Calculated properties

Mn2Ge (P63/mmc) / DFT (r2SCAN) / thermal pressure at 300 K (a): 4.1 MPa/K / thermal pressure at 300 K (b): 4.1 MPa/K / thermal pressure at 300 K (c): 5.0 MPa/K
Ga₂SeS₂ (Cc) / DFT (r2SCAN) / shear modulus: 25.0 GPa / Young's modulus: 61.2 GPa / Poisson ratio: 0.22 / density: 4.08 g/cm³ / hydrostatic bulk modulus: 34.7 GPa / universal anisotropy index: 0.45
Ba₆Rh₂Se (Pnnm) / DFT (r2SCAN) / electrons per atom (filled shells, Ba 5p): 6.0 / band centre from the Fermi level (filled shells, Ba 5p): -14.13 eV / electrons per atom (filled shells, Rh 4d): 9.1 / band centre from the Fermi level (filled shells, Rh 4d): -1.68 eV / electrons per atom (filled shells, Se 4p): 5.4 / band centre from the Fermi level (filled shells, Se 4p): -3.39 eV
FeSbO₄ (ferric antimonate) (I4̄m2) / r2SCAN+U / magnetic moment: 0.00 μB per atom
ZrSnS2Te2 (P3m1) / rVV10 / calculated band gap: 0.00 eV
Li₂PbTeO₆ (R3) / r2SCAN shifted to the HSE06 gap / refractive index at 589 nm (across c): 2.22 / refractive index at 589 nm (along c): 2.25
ZnSnAsP (I212121), (101) surface, ending in half a plane of P over Zn, from the bulk band edges / DFT (r2SCAN) / surface ionization energy: 4.91 eV
RbMgAuSe₂ (Cmme), at 300 K / r2SCAN+rVV10 / median free path (heat carriers): 2.4 nm / median speed (heat carriers): 1.4 km/s / median lifetime (heat carriers): 2.9 ps
Rb₂Pr₂PaSe₆ (C2/m) / r2SCAN+rVV10 (remark: 4f levels left out) / energy above hull: 20 meV/atom / density: 5.00 g/cm³ / net moment without 4f moments: 1 μB per formula unit / formation energy with spin-orbit coupling: -1.888 eV/atom
Nb₂Se₃ (P2₁/m) / DFT (r2SCAN) (remark: has imaginary modes) / most imaginary phonon frequency: -21 cm-1 / highest phonon frequency: 315 cm-1
BaCoZnP (P4/nmm) / r2SCAN+rVV10 / mean Bader charge (Ba): 1.15 e / mean Bader charge (Co): 0.12 e / mean Bader charge (Zn): -0.37 e / mean Bader charge (P): -0.90 e
ordered Sn₀.₅Ge₀.₅Te (R3̄m) / r2SCAN+rVV10 / electrons per atom (filled shells, Te 5s): 1.8 / band centre from the valence band top (filled shells, Te 5s): -11.76 eV / electrons per atom (filled shells, Te 5p): 4.2 / band centre from the valence band top (filled shells, Te 5p): -3.34 eV
La₂Ni₄Cu₅ (Fmmm) / DFT (r2SCAN) / permittivity at 633 nm (ε1): -7.0 / permittivity at 633 nm (ε2): 18
double perovskite La₂NiTiO₆ / r2SCAN+U / mean on site force constant (La): 178 N/m / mean on site force constant (Ni): 198 N/m / mean on site force constant (Ti): 343 N/m / mean on site force constant (O): 168 N/m
CaLaCuSe₃ (Pnma) / r2SCAN+rVV10 / electron density of states mass: 1.5 m_e / effective density of conduction states at 300 K: 4.8e+19 per cm³ / distance to the next conduction band: 0.06 eV / hole mass: 0.71 m_e / hole density of states mass: 0.75 m_e / effective density of valence states at 300 K: 1.6e+19 per cm³
HgIrF₆ (R3̄) / DFT (r2SCAN) / volume: 14.3 Å³ per atom
Ti₆InSn (Pm3̄) / PET-OMAD-S (machine-learned potential) / bulk modulus: 109 GPa
TiMnAu4 (Cmmm) / hybrid DFT (HSE06) / density of states within about 0.4 eV of the Fermi level: 0.286 states/eV per atom / spin polarisation near the Fermi level: 12.93 % / largest spin moment on one atom: 4.513 μB / energy of mixing from MnAu2 and TiAu2 in the I4/mmm structure: -10.14 meV/atom
CaZn₂SeO₆ (R3) / DFT-PBEsol / bulk modulus: 146 GPa
YB12 (Fm-3m), at 600 K / DFT (r2SCAN) (remark: metallic, and in good metals electrons carry most of the heat; by r2SCAN, their part is 83 W/(m K) at 300 K; the lattice part leaves out scattering by electrons, so may be too high) / lattice thermal conductivity: 15 W/(m K) / isotopically pure lattice thermal conductivity: 16 W/(m K) / lattice thermal conductivity in 100 nm grains: 12 W/(m K) / lattice thermal diffusivity: 3.7 mm²/s / isochoric heat capacity: 4.18 MJ/(m³ K) / heat capacity weighted anharmonic linewidth percent of frequency: 1.7
Ca₂ZnGa₃ (Fmmm) / DFT (r2SCAN) / wavelength (dip in reflectance): 390 nm / reflectance (dip in reflectance): 40 %
ordered Ba₀.₂₅Ca₀.₇₅Te (P6₃/mmc), at 300 K / r2SCAN+rVV10 / lattice thermal conductivity: 3.3 W/(m K) / isotopically pure lattice thermal conductivity: 3.4 W/(m K) / lattice thermal conductivity in 100 nm grains: 2.4 W/(m K) / lattice thermal diffusivity: 2.8 mm²/s / isochoric heat capacity: 1.17 MJ/(m³ K) / heat capacity weighted anharmonic linewidth percent of frequency: 1.4
Hf₂ZrS₄Se₂ (Cm) / rVV10 / lowest optical phonon at the zone centre (negative if imaginary): 52.86 cm⁻¹
Mn3Ni0.5Cu0.5N (Pm-3m), random alloy / DFT (r2SCAN) / mean nearest neighbour distances (Mn–Ni): 2.74 Å / mean nearest neighbour distances (Mn–Cu): 2.78 Å